At the r2SCAN+rVV10 with HSE06 band edges level, La on the Ba site (La_Ba) in BaThBr6 in Pmma, #51 (under the most favorable growth conditions for the defect) (remark: further charges may be stable; Its formation energy is below zero at every Fermi level, so either the crystal takes up this defect in bulk, or a competing phase that would limit it isn't listed) shows a formation energy with Fermi level in mid gap of -1.38 eV.